Simulation summary

compound & symmetry & functional & energy separation between the two highest valence bands [eV] \\
\hline
Bi3LaS6 & P2_1/m, monoclinic & r2SCAN+rVV10 & 0.00 \\
C18H11N3O2 & P1, triclinic & r2SCAN+rVV10 & 0.03 \\
K4P4O8N4H4·4H2O & P21/c & r²SCAN & 0.00 \\
GeSb4Se7 & P-3m1, trigonal & r2SCAN+rVV10 & 0.33 \\
ClTe & C2/m, monoclinic & r2SCAN+rVV10 & 0.33 \\
Cd5Ga2Se8 & I-4m2, tetragonal & r2SCAN+rVV10 & 0.00 \\
Ca2O8W3 & Cm, monoclinic & r2SCAN+U & 0.44 \\
α-FeP4 & P2_1/c, monoclinic & r²SCAN & 0.02 \\